Calculated properties

In5P3Te3 (No. 8) by DFT-r2SCAN -> volume of the conventional unit cell (Z = 2) 669.7 Å³, volume per atom 30.44 Å³
CoFeB (Ima2) by MACE-MPA-0 (machine-learned potential) -> unit cell volume (Z = 4) 105.5 Å³